formula & space group & functional & result \\
\hline
BeZn3Se4 & I-42m, tetragonal & r²SCAN+rVV10 & unit cell volume (Z = 2) 336.0 Å³; volume per atom 21.00 Å³ \\
RbPTeSe3 & C2/m, monoclinic & r²SCAN+rVV10 & unit-cell volume 699.6 Å³; number of atoms in the cell 24 \\
NiRh4 & C2/m, monoclinic & DFT-PBEsol & conventional cell volume 129.8 Å³; number of formula units Z 2 \\
MoCs3O3H3 & R3, rhombohedral & hybrid DFT (HSE06) & conventional cell volume (hexagonal axes, 30 atoms) 622.1 Å³ \\
scheelite-type VScO4 & - & PET-OMat-S (machine-learned potential) & conventional cell volume 260.0 Å³; number of atoms in the cell 24; volume per atom 10.83 Å³ \\
AlB3N2As2 & Imm2, orthorhombic & r²SCAN+D3(BJ) & unit cell volume (Z = 2) 240.2 Å³ \\
VTiSeTe3 & P3m1, trigonal & DFT (LDA) & volume of the conventional unit cell 137.3 Å³; number of formula units Z 1; volume per atom 22.88 Å³ \\
In2Te3 & Imm2, orthorhombic & r²SCAN+rVV10 & conventional cell volume 360.3 Å³; number of formula units Z 2 \\
SbNiO3 & R3 & DFT-PBE & cell volume V (hexagonal axes) 359.4 Å³; number of formula units Z 6; volume per atom 11.98 Å³ \\
Pb2Ba & Pnma, orthorhombic & PET-OMat-S (machine-learned potential) & cell volume (Z = 8) 948.8 Å³; volume per atom 39.53 Å³ \\
AlMn2B2 MAB phase & - & DFT-PBE & volume of the unit cell (Z = 2) 91.27 Å³ \\
LiSbO3 & R-3c & DFT (r2SCAN) & volume of the unit cell (hexagonal axes) 310.6 Å³; number of atoms in the cell 30; volume per atom 10.35 Å³ \\